{"formula": "F6 Rh1 Ru1", "sg": "P312", "xc": "hybrid DFT (HSE06)", "magnitude of the largest Ru magnetic moment within atomic spheres [Bohr magnetons]": 0.66}
{"formula": "N1 Sc3 Zn3", "sg": "Fd-3m", "xc": "DFT (r2SCAN)", "color coordinate L*": 74, "CIELAB a*": 5, "CIELAB b*": 7, "CIELAB chroma C*": 9}
{"formula": "(20-1)-oriented C8H4O4Sn surface", "sg": "C2", "case": "outermost layer H (out of HC), subsurface HO (out of HCO), C, C (out of HCO), C (out of HC) and C", "xc": "r²SCAN+rVV10", "surface energy [J/m2]": 0.3}
{"formula": "Al5 As8 Ga3", "sg": "Pmm2", "xc": "DFT (PBEsol)", "electron effective mass [mₑ]": 0.10}
{"formula": "Cl3 Rb1", "sg": "Pnma", "xc": "hybrid DFT (HSE06)", "calculated band gap Eg [eV]": 4.0}
{"formula": "Ag3 Cu1 In4 Te8", "sg": "P-4", "xc": "r²SCAN+rVV10", "electron effective mass [mₑ]": 0.07}
{"formula": "CaRu2GeAs", "sg": "I4mm", "xc": "DFT (r2SCAN)", "worst-axis ρ0λ [×10⁻¹⁶ Ω m²]": 18.7}
{"formula": "Co2 Ga7 Mg3", "sg": "C2/c", "xc": "DFT (r2SCAN)", "remark": "metallic, and in good metals electrons carry most of the heat", "electronic contribution to the thermal conductivity (WF law, PBEsol, 300 K) [W/mK]": 19, "ratio of bulk modulus to shear modulus": 1.75, "longitudinal wave velocity [km/s]": 5.06, "shear wave velocity [km/s]": 2.88, "average sound velocity [km/s]": 3.20, "TD [K]": 376, "minimum lattice thermal conductivity κ_min [W/mK]": 0.94}
{"formula": "(11-20)-oriented Co6 Pd1 surface", "sg": "R-3m", "case": "3.8 Å film", "xc": "MEAM (force field)", "surface energy [J/m2]": 2.1}
{"formula": "S6 Sb1 Y3", "sg": "Cmc2_1", "xc": "DFT (r2SCAN)", "enthalpy of formation [eV/atom]": -1.8}
{"formula": "amorphous Ge0.42Te0.36Si0.22", "xc": "r²SCAN+rVV10", "remark": "a learned potential made the glass; this method failed its lab check; its conductivities tend to be low", "κAF at 100 K [W/mK]": 0.160, "κAF at 150 K [W/mK]": 0.172, "κAF at 200 K [W/mK]": 0.177, "κAF at 250 K [W/mK]": 0.179, "κAF at 400 K [W/mK]": 0.182, "κAF at 500 K [W/mK]": 0.183}
{"formula": "O12 Sc6 W1", "sg": "R-3", "case": "H interstitial defect (H(i))", "xc": "r²SCAN with HSE06 band edges", "zero-phonon transition energy for hole capture by the q = 0 defect [eV]": 3.68, "dFC (hole capture, initial charge state 0) [eV]": 0.93, "mean phonon energy ħω for hole capture at q = 0 [meV]": 82, "Huang–Rhys factor S (lower bound, hole capture, q = 0)": 11.4, "crossing-point barrier for nonradiative multiphonon hole capture by the center in charge state 0 [eV]": 2.03, "vertical emission energy for radiative hole capture by the 0 state [eV]": 2.75}